Calculated properties

| formula | space group | case | theory | remark | result |
|---|---|---|---|---|---|
| monoclinic In1 Ir2 Sr8 | C2/m, no. 12 | - | DFT-r2SCAN | - | formation energy relative to the convex hull 84 meV per atom; energy of cohesion 3.02 eV atom⁻¹; density of states at the Fermi level 0.74 per eV per atom; Sommerfeld constant without mass enhancement 19.1 mJ/(mol K²); ρ$_{calc}$ 4.98 g/cm³; SOC-corrected formation energy -0.179 eV atom⁻¹ |
| rhombohedral N3 V2 Zr1 | R32, no. 155 | - | PBEsol+DMFT | - | γ 10.746 mJ/(mol K²) |
| orthorhombic Cu1 Fe1 Ga4 Mg2 | Amm2, no. 38 | - | DFT-r2SCAN | - | formation energy relative to the convex hull 70 meV per atom; energy of cohesion 3.02 eV atom⁻¹; density of states at the Fermi level 0.30 per eV per atom; Sommerfeld constant without mass enhancement 5.68 mJ/(mol K²); ρ$_{calc}$ 5.79 g/cm³ |
| tetragonal Al1 La2 Pt4 Sn3 | P-4m2, no. 115 | - | DFT-r2SCAN | - | formation energy relative to the convex hull 43 meV per atom; energy of cohesion 5.42 eV atom⁻¹; density of states at the Fermi level 0.52 per eV per atom; Sommerfeld constant without mass enhancement 12.3 mJ/(mol K²); ρ$_{calc}$ 10.89 g/cm³; SOC-corrected formation energy -1.000 eV atom⁻¹ |
| hexagonal Co1 Hf3 Te2 Ti3 | P-62m, no. 189 | - | DFT-r2SCAN | - | formation energy relative to the convex hull 24 meV per atom; energy of cohesion 5.18 eV atom⁻¹; density of states at the Fermi level 0.59 per eV per atom; Sommerfeld constant without mass enhancement 12.60 mJ/(mol K²); ρ$_{calc}$ 9.78 g/cm³; SOC-corrected formation energy -0.458 eV atom⁻¹ |
| tetragonal Ru5 Si4 Ta1 | P4/mmm, no. 123 | ε$_{biax}$ = -1.5% in the (110) plane | PBEsol+DMFT | - | γ 8.53 mJ/(mol K²) |
| orthorhombic Au3 Ca8 Si12 | Amm2, no. 38 | - | r2SCAN, harmonic | - | first phonon band gap edge ratio from r2SCAN (upper/lower, 1 when there is no gap) 1.07; vibrational zero-point energy at the r²SCAN level 39.2 meV per atom; harmonic vibrational entropy at 298 K from r2SCAN 681 J/(mol K) |
| orthorhombic ordered Ba$_{0.5}$Ca$_{0.5}$Ge$_{2}$ | Immm, no. 71 | - | DFT-r2SCAN | - | formation energy relative to the convex hull 128 meV per atom; energy of cohesion 3.74 eV atom⁻¹; density of states at the Fermi level 0.37 per eV per atom; Sommerfeld constant without mass enhancement 2.64 mJ/(mol K²); ρ$_{calc}$ 5.00 g/cm³ |
| cubic Mo3 V1 | Fm-3m, no. 225 | - | DFT-r2SCAN | - | lowest zone-center optical phonon frequency (negative if imaginary) 223.5 cm⁻¹; mean coefficient of linear thermal expansion at room temperature 5.109 10⁻⁶/K; thermodynamic Grüneisen parameter γ$_{th}$ at room temperature 1.545; Cp (300 K) 93.16 J/(mol K); third-law entropy at 298.15 K 105.80 J/(mol K) |
| tetragonal Ni2 Pd1 Pt1 Sn2 | P4mm, no. 99 | - | DFT-r2SCAN | - | formation energy relative to the convex hull 106 meV per atom; energy of cohesion 4.54 eV atom⁻¹; density of states at the Fermi level 0.32 per eV per atom; Sommerfeld constant without mass enhancement 4.50 mJ/(mol K²); ρ$_{calc}$ 11.37 g/cm³; SOC-corrected formation energy -0.259 eV atom⁻¹ |
| cubic Rh1 S1 Te1 | P2$_{1}$3, no. 198 | - | DFT-r2SCAN | - | formation energy relative to the convex hull 96 meV per atom; energy of cohesion 3.98 eV atom⁻¹; density of states at the Fermi level 0.61 per eV per atom; Sommerfeld constant without mass enhancement 4.35 mJ/(mol K²); ρ$_{calc}$ 7.55 g/cm³; SOC-corrected formation energy -0.416 eV atom⁻¹ |
| Rb3MgH5 | I4/mcm | - | DFT-r2SCAN | - | 50 K vibrational entropy 45.9 J/(mol K); 100 K vibrational entropy 102.6 J/(mol K); 200 K vibrational entropy 180.0 J/(mol K); 298 K vibrational entropy 237.6 J/(mol K); 600 K vibrational entropy 360.9 J/(mol K); 1000 K vibrational entropy 465.3 J/(mol K) |
| Y2Pd4ZnSn3 | P-4m2 | - | DFT-r2SCAN | - | formation energy relative to the convex hull 86 meV per atom; energy of cohesion 4.32 eV atom⁻¹; density of states at the Fermi level 0.51 per eV per atom; Sommerfeld constant without mass enhancement 12.1 mJ/(mol K²); ρ$_{calc}$ 8.23 g/cm³; SOC-corrected formation energy -0.724 eV atom⁻¹ |
| tetragonal Al1 Pd6 Te1 | P4/mmm, no. 123 | - | DFT-r2SCAN | - | formation energy relative to the convex hull 64 meV per atom; energy of cohesion 4.21 eV atom⁻¹; density of states at the Fermi level 0.46 per eV per atom; Sommerfeld constant without mass enhancement 8.64 mJ/(mol K²); ρ$_{calc}$ 10.55 g/cm³; SOC-corrected formation energy -0.396 eV atom⁻¹ |
| orthorhombic Ba1 H4 Zn1 | Pnma, no. 62 | - | r2SCAN, harmonic, at constant volume | - | harmonic vibrational heat capacity at 298 K calculated with r2SCAN 81.6 J/(mol K) |
| tetragonal Co1 Ga2 Se4 | I-4, no. 82 | - | DFT-r2SCAN | - | heat capacity at constant volume (50 K) 55.3 J/(mol K); heat capacity at constant volume (100 K) 111.3 J/(mol K); heat capacity at constant volume (200 K) 153.3 J/(mol K); heat capacity at constant volume (298 K) 164.5 J/(mol K); heat capacity at constant volume (600 K) 172.2 J/(mol K); heat capacity at constant volume (1000 K) 173.6 J/(mol K) |
| tetragonal Ce4 Li1 S5 | I4/m, no. 87 | element: Li | PBEsol, harmonic, at constant volume | relaxed again to a volume 9% smaller than its try's | PBEsol harmonic phonon heat capacity C$_{V}$ at 298 K 231 J/(mol K) |
| orthorhombic F3 K1 O1 V1 | Pnma, no. 62 | - | r2SCAN+U | - | 50 K vibrational entropy 12.6 J/(mol K); 100 K vibrational entropy 45.0 J/(mol K); 200 K vibrational entropy 105.0 J/(mol K); 298 K vibrational entropy 150.6 J/(mol K); 600 K vibrational entropy 244.2 J/(mol K); 1000 K vibrational entropy 317.4 J/(mol K) |
| ScPd6Zn | P4/mmm | - | DFT-r2SCAN | - | formation energy relative to the convex hull 26 meV per atom; energy of cohesion 4.36 eV atom⁻¹; density of states at the Fermi level 0.77 per eV per atom; Sommerfeld constant without mass enhancement 14.48 mJ/(mol K²); ρ$_{calc}$ 10.27 g/cm³ |
| tetragonal In3 Sr4 Zn1 | P4/mmm, no. 123 | - | DFT-r2SCAN | - | formation energy relative to the convex hull 34 meV per atom; energy of cohesion 2.43 eV atom⁻¹; density of states at the Fermi level 0.56 per eV per atom; Sommerfeld constant without mass enhancement 10.64 mJ/(mol K²); ρ$_{calc}$ 4.85 g/cm³ |
| trigonal Sb1 Te1 | P-3m1, no. 164 | - | r2SCAN+rVV10 | - | heat capacity at constant volume (50 K) 29.4 J/(mol K); heat capacity at constant volume (100 K) 42.8 J/(mol K); heat capacity at constant volume (200 K) 48.0 J/(mol K); heat capacity at constant volume (298 K) 49.0 J/(mol K); heat capacity at constant volume (600 K) 49.6 J/(mol K); heat capacity at constant volume (1000 K) 49.8 J/(mol K) |
| monoclinic Ba2 Ga3 Sr2 | C2/m, no. 12 | - | DFT-r2SCAN | - | formation energy relative to the convex hull 90 meV per atom; energy of cohesion 2.66 eV atom⁻¹; density of states at the Fermi level 0.59 per eV per atom; Sommerfeld constant without mass enhancement 9.80 mJ/(mol K²); ρ$_{calc}$ 4.32 g/cm³ |
| rhombohedral Mo1 O6 Sc2 V1 | R3, no. 146 | - | r2SCAN+U | - | heat capacity at constant volume (50 K) 14 J/(mol K); heat capacity at constant volume (100 K) 60 J/(mol K); heat capacity at constant volume (200 K) 146 J/(mol K); heat capacity at constant volume (298 K) 190 J/(mol K); heat capacity at constant volume (600 K) 232 J/(mol K); heat capacity at constant volume (1000 K) 243 J/(mol K) |
| cubic Cr1 Nb1 W2 | F-43m, no. 216 | - | DFT-r2SCAN | - | formation energy relative to the convex hull 129 meV per atom; energy of cohesion 6.38 eV atom⁻¹; density of states at the Fermi level 0.53 per eV per atom; Sommerfeld constant without mass enhancement 5.00 mJ/(mol K²); ρ$_{calc}$ 13.89 g/cm³; SOC-corrected formation energy 0.095 eV atom⁻¹ |